{"compound": "Sr2GeO4", "space_group": "P21/c", "method": "DFT-r2SCAN", "CV at 50 K [J/(mol K)]": 31.5, "CV at 100 K [J/(mol K)]": 74.9, "CV at 200 K [J/(mol K)]": 119.0, "CV at 298 K [J/(mol K)]": 140.0, "CV at 600 K [J/(mol K)]": 163.1, "CV at 1000 K [J/(mol K)]": 170.1}
{"compound": "Ca5Sn2P6", "space_group": "Pbam", "method": "DFT-r2SCAN", "CV at 50 K [J/(mol K)]": 74, "CV at 100 K [J/(mol K)]": 185, "CV at 200 K [J/(mol K)]": 274, "CV at 298 K [J/(mol K)]": 299, "CV at 600 K [J/(mol K)]": 317, "CV at 1000 K [J/(mol K)]": 322}
{"compound": "Sc5Ni2Si", "space_group": "I4/mcm", "method": "DFT-r2SCAN", "E_above_hull [meV atom⁻¹]": 36, "crystal binding energy relative to isolated atoms [eV per atom]": 4.74, "DOS(EF) [per eV per atom]": 0.94, "Sommerfeld parameter γ from the bare DOS at EF [mJ/(mol K²)]": 17.68, "mass per unit volume [g cm⁻³]": 4.15}
{"compound": "Zr2NiSi3", "space_group": "Fmmm", "method": "DFT-r2SCAN", "E_above_hull [meV atom⁻¹]": 44, "crystal binding energy relative to isolated atoms [eV per atom]": 5.81, "DOS(EF) [per eV per atom]": 0.17, "Sommerfeld parameter γ from the bare DOS at EF [mJ/(mol K²)]": 2.34, "mass per unit volume [g cm⁻³]": 5.69}
{"compound": "Ir3Ga2Al", "space_group": "P4/mmm", "method": "DFT-r2SCAN", "E_above_hull [meV atom⁻¹]": 12, "crystal binding energy relative to isolated atoms [eV per atom]": 5.73, "DOS(EF) [per eV per atom]": 0.24, "Sommerfeld parameter γ from the bare DOS at EF [mJ/(mol K²)]": 3.30, "mass per unit volume [g cm⁻³]": 15, "formation energy with SOC [eV per atom]": -0.599}
{"compound": "Pb2CdI6", "space_group": "P-31m", "method": "r2SCAN+rVV10", "vib. entropy (50 K) [J/(mol K)]": 135.0, "vib. entropy (100 K) [J/(mol K)]": 263.7, "vib. entropy (200 K) [J/(mol K)]": 411.3, "vib. entropy (298 K) [J/(mol K)]": 499.5, "vib. entropy (600 K) [J/(mol K)]": 656.1, "vib. entropy (1000 K) [J/(mol K)]": 770.4}
{"compound": "Ca2TiSnSi2O10", "space_group": "P-1", "method": "DFT-r2SCAN", "CV at 50 K [J/(mol K)]": 34, "CV at 100 K [J/(mol K)]": 104, "CV at 200 K [J/(mol K)]": 214, "CV at 298 K [J/(mol K)]": 278, "CV at 600 K [J/(mol K)]": 357, "CV at 1000 K [J/(mol K)]": 382}
{"compound": "LaSc2Ag", "space_group": "P4mm", "method": "DFT-r2SCAN", "E_above_hull [meV atom⁻¹]": 58, "crystal binding energy relative to isolated atoms [eV per atom]": 3.80, "DOS(EF) [per eV per atom]": 0.72, "Sommerfeld parameter γ from the bare DOS at EF [mJ/(mol K²)]": 6.84, "mass per unit volume [g cm⁻³]": 5.40}
{"compound": "IrNi12Ga3", "space_group": "P4/mmm", "method": "PBEsol+DMFT", "γ [mJ/(mol K²)]": 71.14}
{"compound": "YAuTe2", "space_group": "R3m", "method": "r2SCAN+rVV10", "CV at 50 K [J/(mol K)]": 53.6, "CV at 100 K [J/(mol K)]": 81.6, "CV at 200 K [J/(mol K)]": 94.4, "CV at 298 K [J/(mol K)]": 97.2, "CV at 600 K [J/(mol K)]": 99.2, "CV at 1000 K [J/(mol K)]": 99.6}
{"compound": "MnAl5", "space_group": "P-62m", "method": "PBEsol+DMFT", "γ [mJ/(mol K²)]": 5.508}
{"compound": "Ca24Sn3TeO32", "space_group": "Pm-3m", "method": "a learned potential, harmonic, on a structure that the potential relaxed and DFT didn't", "upper edge divided by lower edge of the lowest-frequency gap in the phonon spectrum computed with a machine-learning force field (1 without a gap)": 1, "ZPE (MLIP) [meV atom⁻¹]": 57.9, "MLIP vibrational entropy S_vib at 298 K [J/(mol K)]": 1182}
{"compound": "UVO5", "space_group": "Pbcm", "method": "r2SCAN+U", "vib. entropy (50 K) [J/(mol K)]": 9.8, "vib. entropy (100 K) [J/(mol K)]": 35.7, "vib. entropy (200 K) [J/(mol K)]": 93.8, "vib. entropy (298 K) [J/(mol K)]": 142.8, "vib. entropy (600 K) [J/(mol K)]": 247.8, "vib. entropy (1000 K) [J/(mol K)]": 332.5}
{"compound": "Ta4CN", "space_group": "C2/m", "method": "DFT-r2SCAN", "E_above_hull [meV atom⁻¹]": 47, "crystal binding energy relative to isolated atoms [eV per atom]": 8.20, "DOS(EF) [per eV per atom]": 0.38, "Sommerfeld parameter γ from the bare DOS at EF [mJ/(mol K²)]": 5.34, "mass per unit volume [g cm⁻³]": 15.29, "formation energy with SOC [eV per atom]": -0.833}
{"compound": "HfTiNbAu", "space_group": "P4mm", "method": "DFT-r2SCAN", "E_above_hull [meV atom⁻¹]": 66, "crystal binding energy relative to isolated atoms [eV per atom]": 5.50, "DOS(EF) [per eV per atom]": 0.96, "Sommerfeld parameter γ from the bare DOS at EF [mJ/(mol K²)]": 9.08, "mass per unit volume [g cm⁻³]": 11.73, "formation energy with SOC [eV per atom]": -0.296}
{"compound": "TiV2N", "space_group": "P4/nmm", "method": "PBEsol+DMFT", "γ [mJ/(mol K²)]": 8.752}
{"compound": "AgZnBi", "space_group": "C2/m", "method": "r2SCAN+rVV10", "E_above_hull [meV atom⁻¹]": 116, "crystal binding energy relative to isolated atoms [eV per atom]": 2.39, "DOS(EF) [per eV per atom]": 0.24, "Sommerfeld parameter γ from the bare DOS at EF [mJ/(mol K²)]": 1.71, "mass per unit volume [g cm⁻³]": 9.53, "formation energy with SOC [eV per atom]": 0.098}
{"compound": "CoCuPt8", "space_group": "Cmmm", "method": "PBEsol+DMFT", "γ [mJ/(mol K²)]": 197.7}
{"compound": "Ti2IrAl3", "space_group": "P63/mmc", "method": "DFT-r2SCAN", "E_above_hull [meV atom⁻¹]": 56, "crystal binding energy relative to isolated atoms [eV per atom]": 5.26, "DOS(EF) [per eV per atom]": 0.51, "Sommerfeld parameter γ from the bare DOS at EF [mJ/(mol K²)]": 7.26, "mass per unit volume [g cm⁻³]": 6.59, "formation energy with SOC [eV per atom]": -0.708}
{"compound": "RuPt", "space_group": "Pm-3m", "method": "PBEsol+DMFT", "γ [mJ/(mol K²)]": 8.604}
{"compound": "MnPt3", "space_group": "I4/mmm", "method": "DFT-r2SCAN", "E_above_hull [meV atom⁻¹]": 22, "crystal binding energy relative to isolated atoms [eV per atom]": 5.56, "DOS(EF) [per eV per atom]": 0.63, "Sommerfeld parameter γ from the bare DOS at EF [mJ/(mol K²)]": 5.92, "mass per unit volume [g cm⁻³]": 17.7, "formation energy with SOC [eV per atom]": -0.472}
{"compound": "SrZr2VN5", "space_group": "Pnma", "method": "PET-MAD, harmonic, on a structure that the potential relaxed and DFT didn't", "upper edge divided by lower edge of the lowest-frequency gap in the phonon spectrum computed with a machine-learning force field (1 without a gap)": 1.03, "ZPE (MLIP) [meV atom⁻¹]": 68.2, "MLIP vibrational entropy S_vib at 298 K [J/(mol K)]": 167.4}
{"compound": "Mg2Ge3O8", "space_group": "P4_332", "system": "element: O", "method": "harmonic phonons in HSE06 (as a correction to r2SCAN's)", "high-to-low edge ratio of the lowest-lying vibrational band gap with the HSE06 hybrid functional (1 for a gapless spectrum)": 1.04, "HSE06 zero-point energy [meV atom⁻¹]": 80.8, "phonon entropy at 298 K calculated with the HSE06 hybrid functional [J/(mol K)]": 187, "lattice heat capacity at 298 K from HSE06 harmonic phonons [J/(mol K)]": 225, "average O phonon frequency (HSE06) [cm-1]": 511, "O mean force constant ⟨F⟩ from HSE06 [N/m]": 281}
{"compound": "Sr2In2Sn3", "space_group": "C2/m", "method": "DFT-r2SCAN", "E_above_hull [meV atom⁻¹]": 60, "crystal binding energy relative to isolated atoms [eV per atom]": 3.08, "DOS(EF) [per eV per atom]": 0.38, "Sommerfeld parameter γ from the bare DOS at EF [mJ/(mol K²)]": 6.30, "mass per unit volume [g cm⁻³]": 5.95, "formation energy with SOC [eV per atom]": -0.485}